First-principles data

PET-OMAD-S (machine-learned potential) predicts that K2TeSe3 in P21/c has a unit cell volume of 824.9 Å³ and a number of atoms in the cell of 24. MACE-MPA-0 (machine-learned potential) gives cubic Ba2ScAuSe6 in No. 225 a volume of the conventional unit cell (40 atoms) of 1141 Å³ and a volume per atom of 28.53 Å³. r²SCAN predicts that monoclinic Sr2Ir3O8 in No. 12 has a unit cell volume of 364.3 Å³, a number of formula units Z of 2 and a volume per atom of 14.01 Å³. PET-OMat-S (machine-learned potential) gives Al2PAs in P3m1 a unit cell volume of 88.64 Å³ and a number of formula units Z of 1. SevenNet-0 (machine-learned potential) gives cubic perovskite NaNbO3 a unit cell volume (5 atoms) of 64.42 Å³. r2SCAN+rVV10 gives triclinic C9H11BBrF4FeO2Sb in No. 2 a volume of the conventional unit cell (60 atoms) of 678.6 Å³ and a volume per atom of 11.31 Å³. r²SCAN predicts that tetragonal Tl2CdSiTe4 in No. 121 has a unit cell volume (Z = 2) of 523.3 Å³. r²SCAN predicts that rhombohedral CsNS3 in No. 160 has a unit cell volume (hexagonal axes, 15 atoms) of 436.4 Å³ and a volume per atom of 29.09 Å³. r²SCAN predicts that tetragonal LaRh2Si2N in No. 139 has a unit cell volume (Z = 2) of 190.2 Å³. HSEsol predicts that gamma-Si3N4 in No. 227 has a unit cell volume of 453.6 Å³ and a number of atoms in the cell of 56. rMS-RPBEl gives tetragonal Ir4CuZnGa2 in No. 123 a unit cell volume of 107.4 Å³ and a number of atoms in the cell of 8. MACE-MPA-0 (machine-learned potential) gives rhombohedral Au2AgSi in No. 166 (remark: doubtful: it relaxed to a cell whose proportions differ from the given one's by over 8%) a cell volume (hexagonal axes, Z = 3) of 215.1 Å³. OFR2 predicts that tetragonal AgPd6PtS8 in No. 81 has a conventional cell volume (16 atoms) of 280.0 Å³ and a volume per atom of 17.50 Å³. r2SCAN+U+rVV10 predicts that monoclinic CuSe2O5 in No. 15 has a volume of the unit cell (Z = 4) of 431.4 Å³. AM05 predicts that Cu3Au-type Pt3In has a unit cell volume of 63.27 Å³, a number of atoms in the cell of 4 and a volume per atom of 15.82 Å³. GGA-PBE gives tetragonal SrWO4 in No. 141 a unit cell volume (24 atoms) of 418.3 Å³. GGA-PBEsol gives Ac4AsPH4Br2 in C2/m a cell volume of 520.8 Å³, a number of atoms in the cell of 24 and a volume per atom of 21.70 Å³. r²SCAN predicts that Co2HfGa in Fm-3m has a unit-cell volume of 218.2 Å³ and a number of formula units Z of 4. HSEsol gives Cu4TiSe4 in P-43m a unit cell volume of 174.2 Å³ and a number of formula units Z of 1. r²SCAN gives hexagonal TaZrC2 in No. 174 a unit cell volume (12 atoms) of 162.2 Å³. r²SCAN gives Y2AlH2 in Cmcm a unit cell volume of 352.6 Å³ and a number of formula units Z of 4. r2SCAN+D3(BJ) gives ZrSeHBr in R3m a unit-cell volume (hexagonal axes, Z = 3) of 227.9 Å³. GGA-PBEsol gives Nb5Te4 in I4/m a unit-cell volume of 382.5 Å³ and a number of formula units Z of 2. r²SCAN gives tetragonal Cs2MnI5Br in No. 107 a conventional cell volume (18 atoms) of 743.9 Å³ and a volume per atom of 41.33 Å³. rVV10 predicts that monoclinic C6H8Cl2N2Ni in No. 13 has a conventional cell volume (Z = 2) of 411.8 Å³ and a volume per atom of 10.84 Å³. r²SCAN gives orthorhombic K2TaNbO6 in No. 38 a conventional cell volume of 257.0 Å³ and a number of formula units Z of 2. AM05 gives corundum-type Ti2O3 in No. 167 a unit cell volume (hexagonal axes) of 305.4 Å³ and a number of atoms in the cell of 30. BEEF-vdW gives orthorhombic AgAl in No. 67 a conventional cell volume (16 atoms) of 276.3 Å³. r2SCAN0 gives Cu3Au-type ScPt3 a cell volume V of 61.92 Å³, a number of formula units Z of 1 and a volume per atom of 15.48 Å³. SevenNet-l3i5 (machine-learned potential) gives Fe5Co4Pt in P4/mmm a unit cell volume of 111.5 Å³ and a number of atoms in the cell of 10. HSEsol predicts that orthorhombic Cu2SiS3 in No. 36 has a volume of the unit cell of 414.0 Å³ and a number of formula units Z of 4. vdW-DF-C09 gives hcp Ag a cell volume (2 atoms) of 33.44 Å³ and a volume per atom of 16.72 Å³.